DFT results

According to DFT-r2SCAN, YMn6GaGe5 [P-6m2] has a mean Bader charge (Y) of 1.64 e, a mean Bader charge (Mn) of 0.31 e, a mean Bader charge (Ga) of -0.09 e and a mean Bader charge (Ge) of -0.68 e.

At the DFT-r2SCAN level, Rh3B [Imm2] shows a mean Bader charge (Rh) of -0.08 e and a mean Bader charge (B) of 0.25 e.